Computed values

Within r2SCAN+U, triclinic CoFe2V3P6O24 in P1, triclinic is found to have a magnetisation of 0.11 T.
Sc6B2InSn in Fm-3m was studied in GGA-PBEsol, where its density equals 4.422 g/cm³, its mean distance to the nearest neighbour equals 2.501 Å, its lattice constant a equals 9.238 Å, its mean distance from Sn to its 12 nearest neighbours equals 3.266 Å and its mean distance from In to its 12 nearest neighbours equals 3.266 Å.